First-principles data

Q: What does r²SCAN give for orthorhombic KCaNb₂O₆F (Imma)?
A: The Ca NQCC (absolute value) is 6.40 MHz, the highest pure quadrupole resonance frequency of calcium is 1.37 MHz, the principal component of the electric field gradient at the fluorine site is 1.38 ×10²¹ V/m² and the EFG asymmetry (F) is 0.27.